DFT results

According to r2SCANh, monoclinic Hg₂WO₄ (space group C2/c) (remark: without LO-TO splitting) has an ω_max(Γ) of 929 cm^-1.